| Compound | Space group | Theory | Remark | Result |
|---|---|---|---|---|
| FInO | #14 | r2SCAN+rVV10 | - | net moment 0.00 μB/formula unit |
| B$_3$Cu$_2$I$_2$N$_3$ | #150 | DFT-r2SCAN | - | total magnetic moment 0.00 μB per formula unit |
| Br$_2$S$_2$U | #12 | r2SCAN+rVV10 | - | total spin moment per formula unit 0.00 μB |
| Cu$_8$GeS$_6$ | #31 | r2SCAN+rVV10 | - | total magnetic moment 0.00 μB per formula unit |
| NaGeSbTe3 | P3m1 | r2SCAN+rVV10 | - | total magnetic moment per formula unit 0.00 μB |
| O$_4$Tl$_3$V | #40 | DFT-r2SCAN | - | net magnetic moment 0.00 μB per formula unit |
| Ba$_6$HgO$_{28}$Sr$_7$ | #2 | DFT-r2SCAN | - | total spin moment per formula unit 0.00 μB |
| CsNi2B2 | C2/m | DFT-r2SCAN | - | total magnetization 0.00 μB per formula unit |
| YPtIn | Pnma | DFT-PBE | - | net moment 0.00 μB/formula unit |
| Co$_5$Ni$_4$Pt$_4$ | #87 | DFT-PBEsol | - | net magnetic moment 12.96 μB/formula unit |
| LuPtSn | #216 | DFT (LDA) | - | total magnetic moment per formula unit 0.00 μ_B |
| CoTa$_2$W$_2$ | #139 | DFT-r2SCAN | not the ground state | magnetic moment per formula unit 1.77 μB |
| Cu$_2$RuSe$_4$Si | #121 | DFT-HSE06 | the magnetic order is undecided | magnetic moment per formula unit 0.00 μB |
| MnPbSc | #62 | DFT-HSE06 | - | total magnetic moment per formula unit 0.00 μB |
| CuO | I41/acd | r2SCAN+U+rVV10 | - | magnetic moment 0.00 μB/formula unit |
| La12OCl34 | P-1 | DFT-r2SCAN | - | magnetic moment per formula unit 0.00 μB |